{"compound": "Cu2MoSe4", "space_group": "P-42m", "system": "at 600 K", "method": "r2SCAN+rVV10", "median speed of the phonons responsible for heat conduction along the hardest heat-flow direction [km/s]": 1.2, "median heat-carrier lifetime in the least thermally conductive direction [ps]": 17}
{"compound": "orthorhombic ErSCl", "space_group": "Pmmn", "system": "isolated sheet, 1 layer", "method": "rVV10", "surface electron affinity χ [eV]": 6.50}
{"compound": "orthorhombic AlBeNa3Si2O8", "space_group": "P2_12_12", "method": "r2SCAN meta-GGA", "Fröhlich polaron constant α of conduction electrons": 2.56, "E_b (electron polaron) [meV]": 183, "polaron effective mass m*_p (electron) [m_e]": 0.83, "mean LO phonon frequency ω_LO [meV]": 69}
{"compound": "orthorhombic AgYBaTe2Se", "space_group": "Cmcm", "method": "r2SCAN+rVV10", "root-mean-square displacement of Ag along one axis at 298 K [Å]": 0.130, "root-mean-square displacement of Ba along one axis at 298 K [Å]": 0.109, "root-mean-square displacement of Y along one axis at 298 K [Å]": 0.097, "root-mean-square displacement of Te along one axis at 298 K [Å]": 0.099, "root-mean-square displacement of Se along one axis at 298 K [Å]": 0.100}
{"compound": "orthorhombic Ni3Pt2Pd3Fe8", "space_group": "Amm2", "method": "SevenNet-0 (machine-learned potential)", "ΔH_f [eV per atom]": -0.06}
{"compound": "Ni3In2Se2", "space_group": "R-3m", "system": "at 4 GPa", "method": "SevenNet-0 (machine-learned potential)", "minimum optical phonon frequency ω_min at the Γ point (imaginary modes negative) [1/cm]": 59.33}
{"compound": "RbPtPb", "space_group": "C2/m", "method": "r2SCAN meta-GGA", "hyperbolic spectral bandwidth Δ(ħω) [eV]": 1.47, "mean imaginary dielectric constant ε₂ due to interband transitions at wavelengths of 800 to 2500 nm": 20}
{"compound": "hexagonal Zn3Ti", "space_group": "P6_3/mmc", "system": "(0001)-oriented surface, 10.7 Å film", "method": "HSE06 hybrid DFT", "density of electronic states g(E) within roughly 0.2 eV on either side of the Fermi level [states/eV per atom]": 0.496}
{"compound": "hexagonal Hf3SiC2", "space_group": "P6_3/mmc", "method": "r2SCAN meta-GGA", "total magnetic moment per atom [μ_B/atom]": 0.00}
{"compound": "orthorhombic NTe2O7", "space_group": "Pnma", "method": "HSE06 hybrid DFT", "calculated energy band gap [eV]": 0.00}
{"compound": "hexagonal AlTaTiC", "space_group": "P-6m2", "method": "r2SCAN meta-GGA", "mean atomic volume [A^3/atom]": 14.0}
{"compound": "orthorhombic CuNi2Ba2", "space_group": "Immm", "method": "r2SCAN meta-GGA", "plasma energy [eV]": 3.00, "Fermi velocity v_F (rms) [×10⁵ m/s]": 4.37, "λ × ρ_0 [×10⁻¹⁶ Ω m²]": 25.5, "minimum unscreened plasma frequency [eV]": 1.76, "maximum plasma frequency [eV]": 3.57, "resistivity–mean free path product along the best axis [×10⁻¹⁶ Ω m²]": 19.6}